tetragonal YIn2Ga (space group P4/mmm) | r²SCAN (remark: metallic, and in good metals electrons carry most of the heat) | Pugh's ratio B/G: 2.09 | longitudinal wave velocity: 3.86 km s⁻¹ | S-wave velocity VS: 2.09 km s⁻¹ | average sound speed v_avg: 2.33 km s⁻¹ | Debye temperature: 244 K | minimum lattice thermal conductivity κ_min: 0.56 W m⁻¹ K⁻¹
TbNiAl4 (space group Cmcm) | r²SCAN (remark: metallic, and in good metals electrons carry most of the heat) | Pugh's ratio B/G: 1.51 | longitudinal wave velocity: 5.99 km s⁻¹ | S-wave velocity VS: 3.55 km s⁻¹ | average sound speed v_avg: 3.93 km s⁻¹ | Debye temperature: 455 K | minimum lattice thermal conductivity κ_min: 1.1 W m⁻¹ K⁻¹
rhombohedral CaSnN2 (space group R-3m) | r²SCAN | Pugh's ratio B/G: 1.53 | longitudinal wave velocity: 7.06 km s⁻¹ | S-wave velocity VS: 4.17 km s⁻¹ | average sound speed v_avg: 4.62 km s⁻¹ | Debye temperature: 584 K | minimum lattice thermal conductivity κ_min: 1.5 W m⁻¹ K⁻¹
tetragonal TaPd8 (space group I4/mmm) | r²SCAN (remark: metallic, and in good metals electrons carry most of the heat) | Pugh's ratio B/G: 2.96 | longitudinal wave velocity: 4.78 km s⁻¹ | S-wave velocity VS: 2.31 km s⁻¹ | average sound speed v_avg: 2.59 km s⁻¹ | Debye temperature: 313 K | minimum lattice thermal conductivity κ_min: 0.86 W m⁻¹ K⁻¹
SrSi(PO4)2 (space group C2/m) | r²SCAN | Pugh's ratio B/G: 1.38 | longitudinal wave velocity: 7.19 km s⁻¹ | S-wave velocity VS: 4.36 km s⁻¹ | average sound speed v_avg: 4.82 km s⁻¹ | Debye temperature: 633 K | minimum lattice thermal conductivity κ_min: 1.7 W m⁻¹ K⁻¹
Y6GaTe3Se2 (space group C2/m) | r2SCAN+rVV10 (remark: metallic, and in good metals electrons carry most of the heat) | Pugh's ratio B/G: 1.66 | longitudinal wave velocity: 4.60 km s⁻¹ | S-wave velocity VS: 2.66 km s⁻¹ | average sound speed v_avg: 2.95 km s⁻¹ | Debye temperature: 294 K | minimum lattice thermal conductivity κ_min: 0.62 W m⁻¹ K⁻¹
tetragonal Pt7GaGe2 (space group I4/mmm) | r²SCAN (remark: metallic, and in good metals electrons carry most of the heat) | Pugh's ratio B/G: 3.88 | longitudinal wave velocity: 4.17 km s⁻¹ | S-wave velocity VS: 1.82 km s⁻¹ | average sound speed v_avg: 2.06 km s⁻¹ | Debye temperature: 244 K | minimum lattice thermal conductivity κ_min: 0.69 W m⁻¹ K⁻¹
rhombohedral Al2Ti5N3 (space group R-3m) | r²SCAN (remark: metallic, and in good metals electrons carry most of the heat) | Pugh's ratio B/G: 1.38 | longitudinal wave velocity: 8.91 km s⁻¹ | S-wave velocity VS: 5.41 km s⁻¹ | average sound speed v_avg: 5.98 km s⁻¹ | Debye temperature: 770 K | minimum lattice thermal conductivity κ_min: 2.1 W m⁻¹ K⁻¹
Zr4VRu5 (space group P4/mmm) | r²SCAN (remark: metallic, and in good metals electrons carry most of the heat) | Pugh's ratio B/G: 2.31 | longitudinal wave velocity: 5.83 km s⁻¹ | S-wave velocity VS: 3.05 km s⁻¹ | average sound speed v_avg: 3.41 km s⁻¹ | Debye temperature: 399 K | minimum lattice thermal conductivity κ_min: 1.0 W m⁻¹ K⁻¹
BaGa2H2 (space group P-3m1) | r²SCAN (remark: metallic, and in good metals electrons carry most of the heat) | Pugh's ratio B/G: 1.12 | longitudinal wave velocity: 4.38 km s⁻¹ | S-wave velocity VS: 2.79 km s⁻¹ | average sound speed v_avg: 3.07 km s⁻¹ | Debye temperature: 352 K | minimum lattice thermal conductivity κ_min: 0.82 W m⁻¹ K⁻¹
orthorhombic Sr2Nb2O7 (space group Cmcm) | r²SCAN | Pugh's ratio B/G: 1.91 | longitudinal wave velocity: 6.61 km s⁻¹ | S-wave velocity VS: 3.67 km s⁻¹ | average sound speed v_avg: 4.08 km s⁻¹ | Debye temperature: 505 K | minimum lattice thermal conductivity κ_min: 1.3 W m⁻¹ K⁻¹
Sr4Mg3Rh2 (space group C2/m) | r²SCAN (remark: metallic, and in good metals electrons carry most of the heat) | Pugh's ratio B/G: 1.95 | longitudinal wave velocity: 3.46 km s⁻¹ | S-wave velocity VS: 1.91 km s⁻¹ | average sound speed v_avg: 2.13 km s⁻¹ | Debye temperature: 203 K | minimum lattice thermal conductivity κ_min: 0.41 W m⁻¹ K⁻¹